PBEsol predicts that Ru substituting for Li in Li2O (Fm-3m) (1 in 32) has a net spin magnetization integrated over the cell of 3 μB. r²SCAN predicts that neutral Pb_Se (site 1 of 3) in Pb4Cd2Se5Te (P-3m1) (36 atoms per supercell) has a net spin magnetization integrated over the cell of 0.000 μB and a maximum local spin moment of 0.000 μB. r²SCAN predicts that neutral Li_Se (3-fold site) in Cs2Li2ThSe4 (cesium lithium thorium selenide) (C2/m) (27 atoms per supercell) has a net spin magnetization integrated over the cell of 1 μB and a maximum local spin moment of 0.279 μB. PBEsol gives neutral V_B in Mg2ZnBN3 (P63/mmc) (42 atoms per supercell) a net spin magnetization integrated over the cell of 1 μB and a maximum local spin moment of 0.242 μB. r²SCAN predicts that neutral Y_i in RbYIn2I6 (rubidium yttrium indium iodide) (R3) (30 atoms per supercell) has a net spin magnetization integrated over the cell of 0.998 μB and a maximum local spin moment of 0.294 μB. TASK predicts that neutral H_i in cesium sodium yttrium chloride (Cs2NaYCl6) (Fm-3m) (30 atoms per supercell) has a net spin magnetization integrated over the cell of 1 μB and a maximum local spin moment of 0.280 μB. r2SCAN+D3(BJ)-ATM predicts that neutral v_O (site 7 of 8) in lithium trivanadate (LiV3O8) (P21/m) (48 atoms per supercell) has a net spin magnetization integrated over the cell of 2 μB and a maximum local spin moment of 0.865 μB. mBJ predicts that a neutral P vacancy in LiSrP (P63/mmc) (24-atom cell) (remark: doubtful: the moment doesn't fit the electron count, so bands are partly filled on this k-mesh) has a net spin magnetization integrated over the cell of 0.853 μB and a maximum local spin moment of 0.027 μB.